Computed values

| formula | symmetry | method | remark | bulk modulus divided by modulus of rigidity | longitudinal elastic wave velocity (v_l) [km s⁻¹] | shear wave velocity [km s⁻¹] | average elastic wave velocity v_m [km s⁻¹] | θ_Debye [K] | κ_min [W/m·K] |
|---|---|---|---|---|---|---|---|---|---|
| Al4Ba7Sb9 | Pmmn, no. 59 | r²SCAN+rVV10 | metallic, and in good metals electrons carry most of the heat | 2.03 | 3.39 | 1.85 | 2.06 | 187 | 0.37 |